{"formula": "monoclinic La₂IrZn₂", "sg": "C2/m, No. 12", "xc": "r2SCAN", "elastic constant (C44) [GPa]": 28.8, "elastic constant (C55) [GPa]": 20.8, "elastic constant (C66) [GPa]": 18.7, "elastic constant (C15) [GPa]": 5.3, "elastic constant (C25) [GPa]": 3.3, "elastic constant (C35) [GPa]": 8.5}
{"formula": "orthorhombic Sr₂Pd₂Ag", "sg": "Immm, No. 71", "xc": "r2SCAN", "elastic constant (C44) [GPa]": 18.2, "elastic constant (C55) [GPa]": 18.8, "elastic constant (C66) [GPa]": 35.0}